- sinoite (disilicon dinitride oxide), nearest-neighbor F_O–V_Si pair: r2SCAN (remark: the host may rearrange around F_O–v_Si(0)) acceptor ionization energy (0/−1) 1.39 eV
- Rh2B (P42/mnm): HSE06 crystal density 9.93 g/cm^3, energy above the convex hull of competing phases 152 meV atom⁻¹
- cerium hafnium oxide CeHf7O16 (P1): r2SCAN rate of change of the top mode's frequency with pressure 3.4 cm-1/GPa, −d ln ω_max/d ln V 0.99, min. Grüneisen γ (modes ≥ 50 cm-1) 0.82, bulk modulus 210 GPa
- HfZrIrCu (F-43m): r2SCAN hafnium 5d density of states at the Fermi energy per eV per hafnium atom 0.80, zirconium 4d density of states at the Fermi energy per eV per zirconium atom 0.99, iridium 5d density of states at the Fermi energy per eV per iridium atom 0.38, copper 3d density of states at the Fermi energy per eV per copper atom 0.16
- MgCdGe2As4 (I-4), conduction electrons: HSE06 + spin-orbit coupling Seebeck coefficient (1e+18 cm⁻³ doping, 900 K) -350 uV/K, Seebeck coefficient (1e+19 cm⁻³ doping, 900 K) -187 uV/K, Seebeck coefficient (1e+20 cm⁻³ doping, 900 K) -148 uV/K
- gadolinium iridium oxide GdIrO3 (P2_1/c): r2SCAN crystal density 9.92 g/cm^3, E_coh 6.10 eV atom⁻¹
- KSeAsS (Cc): AM05 enthalpy of formation -0.6 eV atom⁻¹
- cesium vanadium sulfide CsVS3 (C222_1): r2SCAN frequency of the lowest Γ-point optical mode (negative values denote imaginary frequencies) -84.29 cm-1
- film of tetragonal CsAuCl3 (001) on tetragonal zinc thiogallate (100): r²SCAN+rVV10 ideal work of separation 0.118 J m-2, shortest interatomic distance across the interface 3.49 angstrom, interfacial dipole energy -0.222 eV
- intermetallic TaW4Mo (P-1): SevenNet-l3i5 (machine-learned potential) volume per atom 16 Å3/atom
- silver magnesium tin selenide Ag2MgSnSe4 (I-4): r²SCAN + spin-orbit coupling (remark: The undoped crystal's own electrons and holes change the coefficient by 10 μV/K or more up to 10¹⁹ per cm³ at 900 K, and the second set's often at heavier doping and lower temperature too. Those values hang on the gap, and on giving electrons and holes the same relaxation time. r2SCAN usually makes a gap too narrow. HSE06 gives these bands a gap of 1.27 eV) σ/τ (undoped, 600 K) 0.0030 ×10¹⁸ per Ω m s, σ/τ (undoped, 900 K) 0.065 ×10¹⁸ per Ω m s
- GeO2 (Pna21): r2SCAN crystal density 3.754 g/cm^3, cell length a 5.153 angstrom, unit-cell edge length c 5.054 angstrom [experiment: GeO2 (phase not stated): density = 4.228 g/cm³ (298 K)]
- gallium bismuth antimonide Ga4Bi3Sb (P-43m): optB88-vdW volume per atom 33 Å3/atom
- strontium nickel phosphide SrNi2P3 (P2_1/c): r²SCAN shifted to the HSE06 gap RI (long-wavelength limit) 4.92, ε_inf 24.2, refractive index n (λ = 589 nm) 2.93, double refraction at long wavelengths 0.833, double refraction for 589 nm light 1.027, absorption threshold for vertical transitions at α = 1 μm⁻¹ 0.51 eV
- Mg4Ag5Ga2 (P2/m): r2SCAN silver 4d density of states at the Fermi energy per eV per silver atom 0.036, gallium 4s density of states at the Fermi energy per eV per gallium atom 0.067, gallium 4p density of states at the Fermi energy per eV per gallium atom 0.33
- lanthanum hafnium oxide La2HfO5 (Pnma): r2SCAN dimensionless Fröhlich coupling strength for electrons 2.16, electron polaron binding energy 140 meV, e⁻ polaron eff. mass 0.90 m0, effective LO phonon energy ħω_LO 63 meV